First-principles data

AsCuIn2Te2 (I-4m2) | r²SCAN+rVV10 | E_above_hull 2 meV/atom | cohesion energy 3.25 eV/atom | mass density 5.90 g/cm³ | formation enthalpy with spin-orbit coupling -0.335 eV/atom
Ba2F6ORh (Cc) | r2SCAN | E_above_hull 3 meV/atom | cohesion energy 4.89 eV/atom | mass density 5.48 g/cm³
Cs2O6PdTe (P-3m1) | r2SCAN | E_above_hull 0.0 meV/atom | cohesion energy 3.72 eV/atom | mass density 5.14 g/cm³ | formation enthalpy with spin-orbit coupling -1.236 eV/atom
AuGaSe2 (P42/m) | r²SCAN+rVV10 | E_above_hull 81 meV/atom | cohesion energy 3.44 eV/atom | mass density 6.19 g/cm³ | formation enthalpy with spin-orbit coupling -0.359 eV/atom
Ba8In6O17 (C2/m) | r2SCAN | E_above_hull 80 meV/atom | cohesion energy 4.85 eV/atom | mass density 6.22 g/cm³
AgBaSe3Tm (Cmcm) | r²SCAN+rVV10 (remark: 4f levels left out) | E_above_hull 0.0 meV/atom | mass density 6.90 g/cm³
CGa4O4 (Cmc21) | r2SCAN | E_above_hull 62 meV/atom | cohesion energy 4.88 eV/atom | mass density 4.82 g/cm³
CsSe2Ti (C2/c) | r²SCAN+rVV10 | E_above_hull 12 meV/atom | cohesion energy 4.24 eV/atom | mass density 4.09 g/cm³
BaF6Ir (R-3) | r2SCAN | E_above_hull 0.0 meV/atom | cohesion energy 4.53 eV/atom | mass density 6.43 g/cm³ | formation enthalpy with spin-orbit coupling -2.754 eV/atom
Cl6Cs2LiSc (R-3m) | r²SCAN+rVV10 | E_above_hull 0.0 meV/atom | cohesion energy 3.99 eV/atom | mass density 3.28 g/cm³
C5H3ClN2O2 (P21/c) | r²SCAN+rVV10 | E_above_hull 521 meV/atom | cohesion energy 4.84 eV/atom | mass density 1.81 g/cm³
O12Pb2V5 (P2/c) | r²SCAN+U | E_above_hull 1 meV/atom | mass density 5.66 g/cm³ | formation enthalpy with spin-orbit coupling -2.240 eV/atom